Computed values

* yttrium indium nitride (Y₂InN₃) (No. 164): SCAN (remark: doubtful) hole mass (harmonic mean over directions) 0.591 m_e